Task: estimate the r²SCAN+SOC result for electrons in the conduction band of RuPS (P21/c, no. 14) (remark: The undoped crystal's own electrons and holes change the coefficient by 10 μV/K or more up to 10¹⁸ per cm³ at 600 K and up to 10¹⁹ at 900 K, and the second set's often at heavier doping and lower temperature too. Those values, of which some even have their sign reversed, hang on the gap, and on giving electrons and holes the same relaxation time. r2SCAN usually makes a gap too narrow. HSE06 gives these bands a gap of 1.23 eV).
Answer: maximum PF/τ at 300 K 12 ×10¹⁰ W/(m K² s), maximum PF/τ at 600 K 30 ×10¹⁰ W/(m K² s) and maximum PF/τ at 900 K 48 ×10¹⁰ W/(m K² s)

Task: estimate the GGA-PBEsol result for ZrAuIn (Cmcm, no. 63).
Answer: cell volume per atom 19.8 Å³ per atom

Task: estimate the r²SCAN+rVV10 with HSE06 band edges result for the Ir(110)/SrTa2O6(100) contact (remark: this method failed a lab check: a barrier's change between two metals on one substrate).
Answer: n-type Schottky barrier height 1.20 eV and p-type Schottky barrier height 3.61 eV

Task: estimate the r²SCAN with HSE06 band edges result for a vacancy on the O sublattice in Ba5Re3O15Cl (P63cm, no. 185) (on the 12d position, fractional coordinates 0.13, 0.39, 0.94) (remark: further charges may be stable).
Answer: unpaired-electron count n_unp at a net charge of +2 0.00, unpaired-electron count n_unp at a net charge of +1 1 and unpaired-electron count n_unp at a net charge of 0 0.00

Q: What does r²SCAN give for Pd2Cu4Au3 (C2/m, no. 12)?
A: The C44 is 43.3 GPa, the C55 is 33.5 GPa, the C66 is 61.1 GPa, the C15 is 30.8 GPa, the C25 is -9.7 GPa and the C35 is -17.0 GPa.

Task: estimate the PET-OMat-S (machine-learned potential) result for Pd6CuAu2Zn3 (Cmmm, no. 65) (at 20 GPa).
Answer: lowest zone-centre optic mode frequency (negative when imaginary) 83.69 cm^-1

Q: What does r²SCAN give for La3ZnGa3Ge2 (P-62m, no. 189)?
A: The average Bader charge of La is 1.36 e, the average Bader charge of Zn is -0.36 e, the average Bader charge of Ga is -0.38 e and the average Bader charge of Ge is -1.29 e.

Q: What does r²SCAN+rVV10 give for C8H10N6O2 (P21/c, no. 14)?
A: The density-of-states mass of conduction electrons is 22 mₑ, the effective density of states for electrons at T = 300 K is 2.6e+21 cm^-3, the CB1–CB2 separation is 0.00 eV, the hole effective mass is 4.6 mₑ, the hole DOS effective mass is 7.2 mₑ and the effective density of states for holes at T = 300 K is 4.8e+20 cm^-3.

Task: estimate the DD-RSH-CAM result for interstitial H in Bi2Ti2O7 (C2/m).
Answer: (+/0) thermodynamic transition level above the valence band edge 3.43 eV and (0/-) thermodynamic transition level above the valence band edge 4.24 eV

Q: What does r²SCAN+SOC give for C4H4N4Cl2 (P21/c, no. 14)?
A: The spin splitting ΔE_VB is 0.00 meV, the spin-splitting parameter α of the valence band is 0.00 eV Å, the conduction-electron spin splitting is 0.00 meV and the spin-splitting coefficient α for conduction electrons is 0.00 eV Å.

Task: estimate the r²SCAN with HSE06 band edges result for C incorporated on the As sublattice in Na8GeAs4 (Fd-3m, no. 227) (in the growth environment that most promotes this defect) (remark: further charges may be stable).
Answer: formation energy E_f of the defect with charge +3 for a Fermi level at the top of the valence band 3.46 eV, formation energy E_f of the defect with charge +2 for a Fermi level at the top of the valence band 3.10 eV, formation energy E_f of the defect with charge +1 for a Fermi level at the top of the valence band 3.57 eV, formation energy E_f of the defect with charge 0 for a Fermi level at the top of the valence band 3.90 eV and formation energy E_f of the defect with charge -1 for a Fermi level at the top of the valence band 5.03 eV

Q: What does r²SCAN give for NbVAu (Cm, no. 8)?
A: The N(E_F) is 0.72 per eV per atom.

Q: What does r²SCAN+D3(BJ) give for a nanosheet of Nb2IrS6 (C2/m, no. 12) (thickness of 2 layers)?
A: The cleaving energy is 0.42 J m-2.

Task: estimate the r²SCAN result for the (110) surface of Ca4Ir (I41/amd) (ending in 2 Ca over Ir).
Answer: work function φ 2.73 eV

Q: What does r²SCAN shifted to the HSE06 gap give for InF2 (C2/c, no. 15)?
A: The refractive index n (λ → ∞) is 1.81, the ε_∞ is 3.28, the index of refraction at 589 nm is 1.90, the Δn (long-wavelength limit) is 0.047, the birefringence Δn at 589 nm is 0.061 and the photon energy hν at the 1 per micron onset of direct absorption is 2.96 eV.

Q: What does r²SCAN give for Ca4AsNSe (I4mm, no. 107)?
A: The refractive index for light polarized perpendicular to the c axis is 2.575 and the refractive index for light polarized along the c axis is 2.481.

Q: What does DD-RSH-CAM give for Li incorporated on the Cd sublattice in ordered CdSn0.5Si0.5As2 (I-4, no. 82) (2c site (0, 0.5, 0.25))?
A: The (0/-) thermodynamic transition level above the valence band edge is 0.02 eV and the (0/-) thermodynamic transition level below the conduction band edge is 0.97 eV.

Task: estimate the r²SCAN+rVV10 result for Tl2GeSe3 (P-1).
Answer: per-atom electron population of the occupied Se(4p) states 4.4 and centre of gravity of the occupied Se 4p states with respect to the top of the valence band -2.25 eV

Q: What does r²SCAN give for Fe4CoAl5 (P4/mmm, no. 123)?
A: The bulk modulus B_0 is 144 GPa.

Task: estimate the MN15-L result for WMoSi3C5 (R3m, no. 160) (ε_biax = -3% in the (0001) plane).
Answer: electronic DOS in a window of about ±0.2 eV centered on the Fermi energy 0.360 states/eV per atom

Task: estimate the r²SCAN result for ordered ScCu2Ga1.5Al0.5 (P-4m2, no. 115).
Answer: imaginary part of the interband dielectric function at 3 eV 15 and imaginary part of the interband dielectric function at 5 eV 7.0

Task: estimate the r²SCAN+rVV10 result for Nb2PtSe2S4 (C2/m, no. 12) (300 K) (remark: metallic, and in good metals electrons carry most of the heat; the lattice part leaves out scattering by electrons, so may be too high).
Answer: lattice thermal conductivity 15 W/m·K, isotope-pure lattice thermal conductivity (LTC) 15 W/m·K, lattice thermal conductivity of a polycrystal with 100 nm grains 7.9 W/m·K, lattice thermal diffusivity 8.3 mm²/s, volumetric specific heat at constant volume 1.83 MJ/(m³ K) and mode-heat-capacity-weighted average anharmonic linewidth as a percentage of frequency 0.75

Q: What does r²SCAN+rVV10 with HSE06 band edges give for the PdGa(100)/MgMoN2(0001) contact (remark: this method failed a lab check: a barrier's change between two metals on one substrate)?
A: The n-type Schottky barrier height is 1.46 eV and the p-type Schottky barrier height is -0.184 eV.

Task: estimate the CAM-B3LYP+SOC result for BeAgAuGeS4 (I-4).
Answer: lowest zone-centre optic mode frequency (negative when imaginary) -36.45 cm^-1

Task: estimate the r²SCAN result for BaRhAsO6 (P312).
Answer: nearest-neighbour As–O distance 1.84 Å, nearest-neighbour Rh–O distance 1.95 Å and nearest-neighbour Ba–O distance 2.69 Å

Task: estimate the GGA-PBEsol result for a neutral vacancy on the Zn sublattice in YPdZnGe2 (I-4m2, no. 119) (25-atom supercell).
Answer: electronic DOS in a window of about ±0.4 eV centered on the Fermi energy 0.278 states/eV per atom

Task: estimate the r²SCAN+U result for Cu3TiCl2F6 (C2/m).
Answer: cell volume per atom 16.3 Å³ per atom

Task: estimate the rev-vdW-DF2 result for (As2F2)(AsCl3)6 (P-1).
Answer: cell volume per atom 29.7 Å³ per atom

Task: estimate the r²SCAN result for Ca2TaIr4Ge3 (P-4m2, no. 115).
Answer: electronic density of states N(E_F) with SO coupling 0.49 per eV per atom

Task: estimate the HSE result for Ba4Zn3Fe2Ge3O16 (P21, no. 4).
Answer: calculated smallest direct gap 4.40 eV

Task: estimate the r²SCAN+U result for CrTi3Sn2(PO4)6 (R3, no. 146).
Answer: energy above the convex hull 7 meV/atom, ρ 3.54 g cm⁻³ and heat of formation with spin-orbit effects included -2.600 eV atom⁻¹

Q: What does r²SCAN with HSE06 band edges give for C incorporated on the P sublattice in Sr3Al2P4 (C2/c, no. 15) (8f site at (0.16, 0.08, 0.58))?
A: The luminescence band width at 300 K for capture of an electron by the defect with charge 0 is 0.39 eV.